Simulation summary

[r2SCAN meta-GGA] NaYbGeO4 [No. 62]: magnetisation = 0.12 T
[r²SCAN+rVV10] Cs3NaU3Se8 [No. 166]: magnetisation = 0.14 T
[r²SCAN+rVV10] VP2S6 [No. 1]: magnetisation = 0.061 T
[r2SCAN meta-GGA] Eu2BiInO7 [No. 74]: magnetisation = 0.91 T